DFT results

Ga₄In₇ (space group P-6m2) / DFT (r2SCAN) / R at λ = 450 nm: 85 % / R at λ = 550 nm: 86 % / R at λ = 633 nm: 86 % / R at λ = 650 nm: 86 %
ZnAuMgY (space group F-43m) / DFT (r2SCAN) / R at λ = 450 nm: 48 % / R at λ = 550 nm: 39 % / R at λ = 633 nm: 55 % / R at λ = 650 nm: 57 %
Y6SnP2Te3 (space group C2/m) / r2SCAN+rVV10 / R at λ = 450 nm: 31 % / R at λ = 550 nm: 30 % / R at λ = 633 nm: 33 % / R at λ = 650 nm: 33 %
Chevrel-phase Mo₆SmS₈ / DFT (r2SCAN) / R at λ = 450 nm: 40 % / R at λ = 550 nm: 45 % / R at λ = 633 nm: 45 % / R at λ = 650 nm: 45 %
ScPt2In (space group Fm-3m) / DFT (r2SCAN) / R at λ = 450 nm: 30 % / R at λ = 550 nm: 44 % / R at λ = 633 nm: 73 % / R at λ = 650 nm: 76 %
Zn₉Ir₂Sr (space group I4₁/amd) / DFT (r2SCAN) / R at λ = 450 nm: 58 % / R at λ = 550 nm: 56 % / R at λ = 633 nm: 61 % / R at λ = 650 nm: 63 %
Zr2CoPTe (space group P63/mmc) / DFT (r2SCAN) / R at λ = 450 nm: 51 % / R at λ = 550 nm: 45 % / R at λ = 633 nm: 43 % / R at λ = 650 nm: 44 %
AgCu₇ (space group Cmmm) / DFT (r2SCAN) / R at λ = 450 nm: 57 % / R at λ = 550 nm: 66 % / R at λ = 633 nm: 72 % / R at λ = 650 nm: 75 %
YGaSi (space group Imma) / DFT (r2SCAN) / R at λ = 450 nm: 51 % / R at λ = 550 nm: 57 % / R at λ = 633 nm: 59 % / R at λ = 650 nm: 59 %
Sn₅In (space group Cmmm) / DFT (r2SCAN) / R at λ = 450 nm: 87 % / R at λ = 550 nm: 87 % / R at λ = 633 nm: 84 % / R at λ = 650 nm: 83 %
In₇ZnBa₂ (space group P-4m2) / DFT (r2SCAN) / R at λ = 450 nm: 63 % / R at λ = 550 nm: 60 % / R at λ = 633 nm: 58 % / R at λ = 650 nm: 58 %
Ni₄TiHf₂Ge₄ (space group Immm) / DFT (r2SCAN) / R at λ = 450 nm: 46 % / R at λ = 550 nm: 49 % / R at λ = 633 nm: 52 % / R at λ = 650 nm: 52 %